[r²SCAN] CrCuTlS3 (space group No. 11): energy above the ground-state hull = 41 meV per atom, cohesive energy = 3.69 eV/atom, total DOS at the Fermi energy = 0.34 per eV per atom, band-structure Sommerfeld coefficient γ_band = 4.86 mJ/(mol K²), density ρ = 5.68 g/cm³, formation energy with SOC = -0.611 eV/atom
[r2SCAN+rVV10] Bi4Au3La3 (space group No. 220): lattice vibrational entropy at 50 K = 97 J/(mol K), lattice vibrational entropy at 100 K = 228 J/(mol K), lattice vibrational entropy at 200 K = 388 J/(mol K), lattice vibrational entropy at 298 K = 485 J/(mol K), lattice vibrational entropy at 600 K = 658 J/(mol K), lattice vibrational entropy at 1000 K = 785 J/(mol K)
[r2SCAN+U+rVV10] TiCsI3 (space group No. 15): constant-volume heat capacity at 50 K = 80.5 J/(mol K), constant-volume heat capacity at 100 K = 107.0 J/(mol K), constant-volume heat capacity at 200 K = 119.5 J/(mol K), constant-volume heat capacity at 298 K = 122.0 J/(mol K), constant-volume heat capacity at 600 K = 124.0 J/(mol K), constant-volume heat capacity at 1000 K = 124.5 J/(mol K)
[r²SCAN] Pd2Hf2Sc (space group No. 127): energy above the ground-state hull = 118 meV per atom, cohesive energy = 5.54 eV/atom, total DOS at the Fermi energy = 0.83 per eV per atom, band-structure Sommerfeld coefficient γ_band = 9.75 mJ/(mol K²), density ρ = 10.52 g/cm³, formation energy with SOC = -0.556 eV/atom
[r²SCAN] Ca2Pd12As7 (space group P-3): energy above the ground-state hull = 0.0 meV per atom, cohesive energy = 4.10 eV/atom, total DOS at the Fermi energy = 0.55 per eV per atom, band-structure Sommerfeld coefficient γ_band = 27.3 mJ/(mol K²), density ρ = 8.75 g/cm³
[r²SCAN] Tl3Ac (space group No. 221): energy above the ground-state hull = 0.0 meV per atom, cohesive energy = 2.82 eV/atom, total DOS at the Fermi energy = 0.58 per eV per atom, band-structure Sommerfeld coefficient γ_band = 5.44 mJ/(mol K²), density ρ = 11.26 g/cm³, formation energy with SOC = -0.423 eV/atom
[r²SCAN] CrTi5 (space group No. 65): energy above the ground-state hull = 56 meV per atom, cohesive energy = 4.43 eV/atom, total DOS at the Fermi energy = 0.84 per eV per atom, band-structure Sommerfeld coefficient γ_band = 11.94 mJ/(mol K²), density ρ = 4.74 g/cm³
[r²SCAN] Zn11FeLa (space group No. 12): energy above the ground-state hull = 74 meV per atom, cohesive energy = 2.08 eV/atom, total DOS at the Fermi energy = 0.29 per eV per atom, band-structure Sommerfeld coefficient γ_band = 8.7 mJ/(mol K²), density ρ = 7.49 g/cm³